According to PBEsol, Ga2Al3As3Sb2 (I-4m2) (remark: without LO-TO splitting) has an ω_max(Γ) of 362 cm^-1.

At the r2SCAN+U+rVV10 level, Cl6LiRbV (P312, No. 149) shows an average electron effective mass of 17.00 mₑ.

At the r2SCAN level, CoMg3Sc4 (P4/mmm, No. 123) shows a mean imaginary relative permittivity ε″ due to interband transitions in the 800–2500 nm range of 32.3, a ⟨σ_abs⟩/V over the 700–1350 nm band for a small sphere in H₂O of 6.7 μm² per μm³ and a ⟨σ_abs⟩/V over the 400–700 nm band for a small sphere in H₂O of 21.8 μm² per μm³.

According to r2SCAN+D3(BJ), TaSn2S3TeSe2 (Cm) has an enthalpy of formation of -0.59 eV per atom.

At the r2SCAN level, ordered Sr0.5Ca0.5YIn2 (R-3m, No. 166) shows a small-sphere absorption in water over the 400–700 nm range of 15 μm²/μm³ and a small-sphere absorption in water over the 700–1350 nm range of 6.6 μm²/μm³.

At the r2SCAN+rVV10 level, ThZn2(10-11) surface (P6/mmm, No. 191) shows a work function of 3.45 eV.

At the r2SCAN+rVV10 with HSE06 band edges level, Ag_Ga in chalcopyrite silver gallium telluride shows an ε(0/1-) − Ev of 0.08 eV, an Ec − ε(0/1-) of 1.16 eV, an ε(1-/2-) − Ev of 0.38 eV and an Ec − ε(1-/2-) of 0.86 eV.

At the r2SCAN level, Hf2N2Ti (C2/m, No. 12) shows a B0 of 218 GPa.